{"compound": "tetragonal Li2MgHfS4", "space_group": "I-4m2, tetragonal", "method": "r2SCAN meta-GGA", "m* of holes parallel to the (001) plane [m_e]": 0.64, "effective hole mass along the crystallographic c axis [m_e]": 4.1}
{"compound": "triclinic Li4PTe", "space_group": "P-1, triclinic", "method": "r2SCAN meta-GGA", "hole effective mass at 15° from the a axis [m_e]": 0.50, "hole effective mass along a direction 6° from [111] [m_e]": 1.6, "hole effective mass along a direction 5° from [01−1] [m_e]": 11}